Computed values

With PBEsol, we obtain for CoNi4 (C2/m) (remark: another spin order may be lower) a net moment m per formula unit of 4.14 μB.

Calculations on CrLiTe₂ (P-3m1) with r²SCAN+rVV10 yield a magnetic moment of 0.00 μB per formula unit.

Calculations on InOTi (P-1) with r2SCAN (remark: the magnetic order is undecided) yield a total spin moment per formula unit of 0.01 μB.

With r2SCAN, we obtain for HgNpO₈Pb₂ (Cmmm) a magnetic moment per formula unit of 0.00 μB.

Calculations on Ni₃PdTe₄ (P-3m1) with r2SCAN yield a magnetic moment of 0.00 μB per formula unit.

With r2SCAN, we obtain for GaZrO4 (P-1) a total spin moment of 0.00 μB/formula unit.

With r2SCAN, we obtain for F₅H₆MgN₃SrZn₂ (P1) a magnetic moment of 0.00 μB per formula unit.

With SCAN+rVV10, we obtain for F₅Rb₂Ti (Immm) (remark: other calculations of this phase find no net moment) a magnetic moment of 1.00 μB per formula unit.

With r²SCAN+U+rVV10, we obtain for H₃MnO₆V₂ (P1) (remark: the magnetic order is undecided) a net moment of 8.00 μB/formula unit.

Calculations on Zr3NbC4 (R-3m) with r2SCAN yield a magnetic moment of 0.00 μB per formula unit.

Calculations on AuMn₄Ta (F-43m) with HSE06 (remark: another spin order may be lower) yield a total spin moment of 13.88 μB/formula unit.

Calculations on CuAl3As2Se2 (P-4m2) with r2SCAN yield a net moment of 0.00 μB/formula unit.

With HSE06, we obtain for silver orthovanadate (P2₁/m) a magnetic moment of 0.00 μB/formula unit.

Calculations on Sc2Te3 (P-31m) with r²SCAN+rVV10 yield a net moment m per formula unit of 0.00 μB.

With WC, we obtain for TaRu3N4 (P-3m1) a total magnetic moment of 0.00 μB per formula unit.

Calculations on Fe₂GaZr (Pmma) with r2SCAN yield a magnetic moment of 0.00 μB per formula unit.